Simulation summary

PET-OMAD-S (machine-learned potential) gives cubic Y₂AgSn [Fm-3m, no. 225] a lowest zone-center optical phonon frequency (negative if imaginary) of 76.85 1/cm, an average linear thermal expansion coefficient at 300 K of 15.56 ×10⁻⁶ K⁻¹, a Grüneisen γ(300 K) of 1.882, a C_P(T = 300 K) of 99.92 J/(mol K) and a standard entropy at 298.15 K of 181.28 J/(mol K).

r2SCAN gives hexagonal SnNbS₂ [P6₃/mmc, no. 194] a phonon entropy S_ph(50 K) of 17.6 J/(mol K), a phonon entropy S_ph(100 K) of 43.6 J/(mol K), a phonon entropy S_ph(200 K) of 89.2 J/(mol K), a phonon entropy S_ph(298 K) of 122.8 J/(mol K), a phonon entropy S_ph(600 K) of 188.4 J/(mol K) and a phonon entropy S_ph(1000 K) of 238.4 J/(mol K).